At the DFT (r2SCAN) level, europium-151 Mössbauer spectra of trigonal Eu2Co2O2SeS (P3m1, #156) shows a ⟨δ⟩ relative to EuF3 of -8.0 mm/s.